SrNiAl2 (R3m), (11-20) surface, 4.2 Å film | PBEsol+DMFT | electronic heat capacity coefficient γ 8.372 mJ/(mol K²)
TiVGe (titanium vanadium germanide) (I4/mmm, No. 139), (001) face, 13.8-Å-thick slab | PBEsol+DMFT | electronic heat capacity coefficient γ 6.945 mJ/(mol K²)
Ti-Ag-Cu compound TiAgCu<sub>4</sub> (F-43m, No. 216) | PBEsol+DMFT | electronic heat capacity coefficient γ 15.156 mJ/(mol K²)
Ni<sub>3</sub>Sb (nickel antimonide) (P6<sub>3</sub>/mmc, No. 194), external pressure of 20 GPa | PBEsol+DMFT | electronic heat capacity coefficient γ 9.228 mJ/(mol K²)
SrCaRu<sub>2</sub>SiGe (P4mm, No. 99) | PBEsol+DMFT | electronic heat capacity coefficient γ 4.038 mJ/(mol K²)
TiSn3S4Te4 (C2), -0.75% biaxial strain in the (100) plane | PBEsol+DMFT | electronic heat capacity coefficient γ 9.23 mJ/(mol K²)
Ta-W-Mo compound Ta<sub>4</sub>W<sub>3</sub>Mo<sub>4</sub> (C2/m, No. 12) | PBEsol+DMFT | electronic heat capacity coefficient γ 13.75 mJ/(mol K²)
Mg-Ru-Sn compound Mg<sub>2</sub>RuSn (P6<sub>3</sub>/mmc, No. 194) | PBEsol+DMFT | electronic heat capacity coefficient γ 6.168 mJ/(mol K²)
Ru4CoAu4 (I4/mmm), -1.2% biaxial strain in the (100) plane | PBEsol+DMFT | electronic heat capacity coefficient γ 74.673 mJ/(mol K²)
Sc5RuAu4 (P4/mmm) | PBEsol+DMFT | electronic heat capacity coefficient γ 15.62 mJ/(mol K²)
RhCoZnAl (F-43m) | PBEsol+DMFT | electronic heat capacity coefficient γ 5.248 mJ/(mol K²)
Ni-Co-Ru compound Ni<sub>2</sub>Co<sub>3</sub>Ru<sub>5</sub> (Amm2, No. 38), 30% unlike-species pairs, Amm2 ordering | PBEsol+DMFT | electronic heat capacity coefficient γ 68.09 mJ/(mol K²)